Computed values

Within r²SCAN, MgGe(SO4)3 (R3c) (remark: signs depend on the cell's orientation) is found to have an ionic contribution to the electro-optic coefficient r33 of -0.09 pm/V, an ionic contribution to the electro-optic coefficient r51 of -0.42 pm/V, an ionic contribution to the electro-optic coefficient r22 of 0.09 pm/V and an ionic contribution to the electro-optic coefficient r13 of 0.16 pm/V.
Within r²SCAN, CaMg3Si4O12 (No. 5) (remark: signs depend on the cell's orientation) is found to have an ionic contribution to the electro-optic coefficient r22 of 0.57 pm/V, an ionic contribution to the electro-optic coefficient r12 of 0.40 pm/V, an ionic contribution to the electro-optic coefficient r61 of 0.21 pm/V, an ionic contribution to the electro-optic coefficient r32 of -0.17 pm/V, an ionic contribution to the electro-optic coefficient r43 of -0.13 pm/V and an ionic contribution to the electro-optic coefficient r63 of -0.13 pm/V.